With HSE06 + spin-orbit coupling, we obtain for holes in orthorhombic Al1 Sc1 Se3 in Ama2 a S at carrier concentration 1e+18 cm⁻³ and T = 600 K of 552 uV/K, a S at carrier concentration 1e+19 cm⁻³ and T = 600 K of 355 uV/K, a S at carrier concentration 1e+20 cm⁻³ and T = 600 K of 168 uV/K and a S at carrier concentration 1e+21 cm⁻³ and T = 600 K of 54 uV/K.

Calculations on electrons in CsCu2Sc3Te6 in C2/m with HSE06 + spin-orbit coupling yield a S at carrier concentration 1e+18 cm⁻³ and T = 600 K of -349 uV/K, a S at carrier concentration 1e+19 cm⁻³ and T = 600 K of -425 uV/K, a S at carrier concentration 1e+20 cm⁻³ and T = 600 K of -240 uV/K and a S at carrier concentration 1e+21 cm⁻³ and T = 600 K of -78 uV/K.

With HSE06 + spin-orbit coupling, we obtain for electrons in trigonal Al1 Ca1 F6 In1 in P312 a S at carrier concentration 1e+18 cm⁻³ and T = 600 K of -674 uV/K, a S at carrier concentration 1e+19 cm⁻³ and T = 600 K of -475 uV/K, a S at carrier concentration 1e+20 cm⁻³ and T = 600 K of -280 uV/K and a S at carrier concentration 1e+21 cm⁻³ and T = 600 K of -107 uV/K.

With r2SCAN + spin-orbit coupling, we obtain for holes in stannite CuZn2GaSe4 in I-42m (remark: The undoped crystal's own electrons and holes change the coefficient by 10 μV/K or more up to 10¹⁸ per cm³ at 900 K, and the second set's often at heavier doping and lower temperature too. Those values hang on the gap, and on giving electrons and holes the same relaxation time. r2SCAN usually makes a gap too narrow. HSE06 gives these bands a gap of 1.73 eV) a S at carrier concentration 1e+18 cm⁻³ and T = 600 K of 660 uV/K, a S at carrier concentration 1e+19 cm⁻³ and T = 600 K of 464 uV/K, a S at carrier concentration 1e+20 cm⁻³ and T = 600 K of 278 uV/K and a S at carrier concentration 1e+21 cm⁻³ and T = 600 K of 132 uV/K.

Calculations on holes in W7MoSe16 in P-6m2 with r2SCAN + spin-orbit coupling (remark: The undoped crystal's own electrons and holes change the coefficient by 10 μV/K or more up to 10¹⁸ per cm³ at 900 K, and the second set's often at heavier doping and lower temperature too. Those values hang on the gap, and on giving electrons and holes the same relaxation time. r2SCAN usually makes a gap too narrow. HSE06 gives these bands a gap of 1.40 eV) yield a S at carrier concentration 1e+18 cm⁻³ and T = 600 K of 595 uV/K, a S at carrier concentration 1e+19 cm⁻³ and T = 600 K of 399 uV/K, a S at carrier concentration 1e+20 cm⁻³ and T = 600 K of 217 uV/K and a S at carrier concentration 1e+21 cm⁻³ and T = 600 K of 73 uV/K.

Calculations on electrons in tetragonal thallium gallium diselenide in I4/mcm with r2SCAN + spin-orbit coupling (remark: The undoped crystal's own electrons and holes change the coefficient by 10 μV/K or more up to 10¹⁸ per cm³ at 600 K and up to 10¹⁹ at 900 K, and the second set's often at heavier doping and lower temperature too. Those values hang on the gap, and on giving electrons and holes the same relaxation time. r2SCAN usually makes a gap too narrow. HSE06 gives these bands a gap of 0.73 eV) yield a S at carrier concentration 1e+18 cm⁻³ and T = 600 K of -450 uV/K, a S at carrier concentration 1e+19 cm⁻³ and T = 600 K of -284 uV/K and a S at carrier concentration 1e+20 cm⁻³ and T = 600 K of -123 uV/K.

With HSE06 + spin-orbit coupling, we obtain for electrons in double perovskite NaLaMgWO6 in C2/m a S at carrier concentration 1e+18 cm⁻³ and T = 600 K of -667 uV/K, a S at carrier concentration 1e+19 cm⁻³ and T = 600 K of -469 uV/K, a S at carrier concentration 1e+20 cm⁻³ and T = 600 K of -272 uV/K and a S at carrier concentration 1e+21 cm⁻³ and T = 600 K of -99 uV/K.

With r2SCAN + spin-orbit coupling, we obtain for holes in rhombohedral As4 Cd1 Ga4 Se1 in R3m (remark: The undoped crystal's own electrons and holes change the coefficient by 10 μV/K or more up to 10¹⁸ per cm³ at 900 K, and the second set's often at heavier doping and lower temperature too. Those values hang on the gap, and on giving electrons and holes the same relaxation time. r2SCAN usually makes a gap too narrow. HSE06 gives these bands a gap of 1.04 eV) a S at carrier concentration 1e+18 cm⁻³ and T = 600 K of 509 uV/K, a S at carrier concentration 1e+19 cm⁻³ and T = 600 K of 319 uV/K, a S at carrier concentration 1e+20 cm⁻³ and T = 600 K of 163 uV/K and a S at carrier concentration 1e+21 cm⁻³ and T = 600 K of 74 uV/K.

Calculations on electrons in tetragonal tungsten oxytetrachloride in I4 with HSE06 + spin-orbit coupling yield a S at carrier concentration 1e+18 cm⁻³ and T = 600 K of -719 uV/K, a S at carrier concentration 1e+19 cm⁻³ and T = 600 K of -520 uV/K, a S at carrier concentration 1e+20 cm⁻³ and T = 600 K of -324 uV/K and a S at carrier concentration 1e+21 cm⁻³ and T = 600 K of -141 uV/K.

With r2SCAN + spin-orbit coupling, we obtain for holes in orthorhombic O20 Sn3 Ti7 in Cmmm a S at carrier concentration 1e+18 cm⁻³ and T = 600 K of 657 uV/K, a S at carrier concentration 1e+19 cm⁻³ and T = 600 K of 459 uV/K, a S at carrier concentration 1e+20 cm⁻³ and T = 600 K of 266 uV/K and a S at carrier concentration 1e+21 cm⁻³ and T = 600 K of 101 uV/K.

With HSE06 + spin-orbit coupling, we obtain for electrons in orthorhombic CaCl2 in Pnnm a S at carrier concentration 1e+18 cm⁻³ and T = 600 K of -600 uV/K, a S at carrier concentration 1e+19 cm⁻³ and T = 600 K of -403 uV/K, a S at carrier concentration 1e+20 cm⁻³ and T = 600 K of -220 uV/K and a S at carrier concentration 1e+21 cm⁻³ and T = 600 K of -105 uV/K.

With HSE06 + spin-orbit coupling, we obtain for electrons in L12 ZrPt3 a S at carrier concentration 1e+18 cm⁻³ and T = 600 K of -6 uV/K, a S at carrier concentration 1e+19 cm⁻³ and T = 600 K of -6 uV/K, a S at carrier concentration 1e+20 cm⁻³ and T = 600 K of -9 uV/K and a S at carrier concentration 1e+21 cm⁻³ and T = 600 K of -24 uV/K.